| Compound | Space group | Theory | Remark | Enthalpy of mixing ΔH_mix from the P-3m1 end members CsKCd2P2 and CsKCd2As2 [meV/atom] |
|---|---|---|---|---|
| Cs2K2Cd4AsP3 | Cm, monoclinic | TM | doubtful: it includes the strain energy of another functional's geometry | 1.943 |